compound  symmetry  case  theory  result
Ge3Si11  I-4m2  -  GW (G₀W₀@r2SCAN)  theoretical band gap 1.07 eV
NaTi₄Ta₅C₈Sb₂  No. 166  -  r2SCAN  net magnetic moment 0.00 μB per atom
CsVS₃  -  film with its surfaces parallel to the (100) planes, film thickness ~10 Å, plane indexed on the ordered lattice, O replacing the outermost S atoms  HSE06  net magnetic moment 0.10 μB per atom
Ni₃OF₅  No. 1  -  r2SCAN+U  shear modulus 42.4 GPa; Young's modulus 114 GPa; Poisson ratio 0.34; density 4.81 g/cm³; hydrostatic bulk modulus 121 GPa; universal anisotropy index 3.4
CrSnSe3  P21/m  -  r2SCAN+rVV10  resistivity times mean free path along worst axis 176 ×10⁻¹⁶ Ω m²
CuAlSeS  No. 24  p-type conduction  r2SCAN+SOC  Seebeck coefficient at 300 K (doping 1e+18 per cm³) 569 μV/K; Seebeck coefficient at 300 K (doping 1e+19 per cm³) 376 μV/K; Seebeck coefficient at 300 K (doping 1e+20 per cm³) 210 μV/K; Seebeck coefficient at 300 K (doping 1e+21 per cm³) 111 μV/K
Fm-3m K2O(111) on P4/nmm SnO(001)  -  -  r2SCAN+rVV10  work of separation 0.246 J/m²; shortest distance across 3.86 Å; interface dipole -1.87 eV
TlScTe₂  No. 166  -  r2SCAN+rVV10  density 6.70 g/cm³; energy above competing phases -50 meV/atom; cohesive energy 3.95 eV/atom
Hg3Se2S  Imm2  -  PBEsol  volume 27.6 Å³ per atom
Ba₂InBiO  No. 11  -  r2SCAN+rVV10  isochoric specific heat at 298 K 0.193 J/(g K)
KMgUBr₆  No. 163  -  r2SCAN+U  net magnetic moment 0.33 μB per atom
GaICl  No. 12  -  r2SCAN+rVV10  energy above hull 15 meV/atom; cohesive energy 2.80 eV/atom; density 3.79 g/cm³; formation energy with spin-orbit coupling -0.856 eV/atom
La₂Rh₃AuSb₄  No. 115  -  r2SCAN  mean Bader basin volume (La) 22.9 Å³; mean Bader basin volume (Rh) 21.2 Å³; mean Bader basin volume (Au) 23.3 Å³; mean Bader basin volume (Sb) 22.9 Å³
SmZrF7  P21  -  HSE06  electronic permittivity 2.14; refractive index 1.46; birefringence 0.010; reflectance below the gap 0.035; electronic polarisability 9.57 Å³ per formula unit
InSbSe₃  No. 36  -  HSE06+SOC  undoped Seebeck coefficient (a, 300 K) -236 μV/K; undoped Seebeck coefficient (a, 900 K) -22 μV/K; undoped Seebeck coefficient (b, 300 K) -638 μV/K; undoped Seebeck coefficient (b, 600 K) -334 μV/K; undoped Seebeck coefficient (b, 900 K) -262 μV/K
CsReO₂Cl₄  No. 14  -  r2SCAN  bulk modulus 9 GPa
PuIr3B2  P6/mmm  +2.4% biaxial strain in the (0001) plane, other dimensions held  MGGAC  density of states within about 0.2 eV of the Fermi level 0.311 states/eV per atom; spin polarisation near the Fermi level 58.34 %; largest spin moment on one atom 5.308 μB
Cs₂InVBr₆  No. 225  -  r2SCAN+U+rVV10  mean Bader charge (Cs) 0.87 e; mean Bader charge (In) 0.82 e; mean Bader charge (V) 1.60 e; mean Bader charge (Br) -0.69 e
švenekite (CaH₄As₂O₈)  -  (0 1 -1) slab, outermost layer H (out of HO), subsurface O (out of HO), O, half a plane of H, As, H (out of HO), O, O (out of HO) and O, from the bulk band edges  HSE06  surface electron affinity 2.28 eV
KGaS2  I4/mcm  -  PBEsol  bulk modulus 30 GPa
GaAs(110) on a cubic HfO₂(110) substrate  -  -  r2SCAN+rVV10  work of separation 0.773 J/m²; shortest distance across 1.85 Å; interface dipole 1.80 eV
Zr₄CB₃  No. 10  -  MACE-MPA-0 (machine-learned potential)  lowest optical phonon at the zone centre (negative if imaginary) -178.7 cm⁻¹
AgNi(SO₄)₂  No. 12  -  HSE06  electronic permittivity 3.87; refractive index 1.97; birefringence 0.351; reflectance below the gap 0.106; electronic polarisability 16.9 Å³ per formula unit
RaRh4O8  R-3m  -  r2SCAN  colour CIELAB (L*) 50; colour CIELAB (a*) -4; colour CIELAB (b*) -12; colour CIELAB (C*) 13